Calculated properties

formula & space group & method & volume per atom [Å^3/atom] \\
\hline
Sc2STe2 & Cm & DFT (LDA) & 25 \\